Calculated properties

crystal, space group, system, method, electronic heat capacity coefficient [mJ/(mol K²)]
hexagonal MoSi2C3, P6_3mc, -, PBEsol+DMFT, 3.084
tetragonal CrBO4, I-4, -, PBEsol+DMFT, 51.348
trigonal WNbSi2C4, P3m1, -, PBEsol+DMFT, 6.336
cubic RhIrY2, Fm-3m, -, PBEsol+DMFT, 3.972
hexagonal AgNi2Co3, P-6m2, "(11-20) surface plane, 3.8 Å slab", PBEsol+DMFT, 211.74
tetragonal Pt4Ni3Co, I4/mmm, -, PBEsol+DMFT, 73.152
Lu2CuO4, I4/mmm, on the lattice of Gd2CuO4, PBEsol+DMFT, 4.011
hexagonal Al3RuTa2, P6_3/mmc, -, PBEsol+DMFT, 11.064